Simulation summary

* monoclinic Ca2MgMoO6 (space group P21/c): r2SCAN, harmonic, at constant volume harmonic heat capacity at 298 K by r2SCAN 191 J/(mol K)